1. orthorhombic Cr3C2: RPBE cell volume 178.2 Å³, number of atoms in the cell 20
2. Ta3Ga (Cmmm): LAK cell volume (8 atoms) 144.5 Å³, volume per atom 18.06 Å³
3. HfSb2 (I4/mcm): DFT-r2SCAN cell volume V (12 atoms) 286.6 Å³
4. Zr2Zn3Ge (Pmm2): DFT (LDA) volume of the conventional unit cell (6 atoms) 97.26 Å³
5. LiPN2 (I-42d): HSE06+D3 unit cell volume (Z = 4) 142.9 Å³, volume per atom 8.930 Å³
6. MgZnSiGeO6 (No. 146): DFT-PBE unit cell volume (hexagonal axes) 290.3 Å³, number of atoms in the cell 30
7. NaLaSn2O6 (Fm-3m): SevenNet-0+D3(BJ) (machine-learned potential) unit-cell volume 531.0 Å³, number of atoms in the cell 40
8. C15 Laves phase CeIr2: optB86b-vdW volume of the conventional unit cell 435.6 Å³, number of atoms in the cell 24
9. Cs2CaCu2S4 (No. 12): DFT (LDA) unit cell volume (Z = 2) 416.5 Å³
10. Ba2MgO2I2 (No. 139): DFT-r2SCAN unit cell volume (14 atoms) 373.8 Å³, volume per atom 26.70 Å³
11. V2ReS4Se2 (No. 156): rVV10 unit cell volume 170.6 Å³, number of formula units Z 1, volume per atom 18.96 Å³
12. Rb2TiBr2Cl4 (I4/mmm): MS1 unit-cell volume (Z = 2) 562.1 Å³
13. Zr2AuBe2 (No. 127): DFT-r2SCAN cell volume 156.7 Å³, number of formula units Z 2
14. AlBN2 (P3m1): DFT-PBEsol cell volume V (Z = 1) 32.81 Å³
15. SrZn(CN2)2 (No. 122): DFT-r2SCAN unit cell volume 439.4 Å³, number of formula units Z 4
16. HfNb5CN5 (No. 99): DFT-PBEsol cell volume (Z = 1) 129.0 Å³, volume per atom 10.75 Å³
17. KBa2GdSe4 (No. 63): r2SCAN+rVV10 volume of the conventional unit cell 1064 Å³, number of formula units Z 4
18. AgCuTa2O6 (No. 12): DFT-HSE06 unit cell volume 573.2 Å³, number of formula units Z 4, volume per atom 14.33 Å³
19. PtAuCu2Zn4 (No. 47): DFT-PBE volume of the unit cell 114.6 Å³, number of atoms in the cell 8
20. Hf6Co8Be15 (No. 225): DFT-r2SCAN cell volume (Z = 4) 1324 Å³
21. Na2Bi2O3Se (Imm2): DFT-PBE conventional cell volume (Z = 2) 344.6 Å³
22. Y3SbTe2 (No. 164): r2SCAN+rVV10 unit cell volume 175.0 Å³, number of atoms in the cell 6, volume per atom 29.16 Å³
23. Y2ScAlO6 (No. 12): vdW-DF2 volume of the unit cell (Z = 2) 240.6 Å³
24. W3O8 (No. 65): DFT-r2SCAN volume of the conventional unit cell (22 atoms) 251.5 Å³